Computed values

Task: estimate the r2SCAN meta-GGA result for MoP$_{2}$ in C2/m, #12.
Answer: C46 38.3 GPa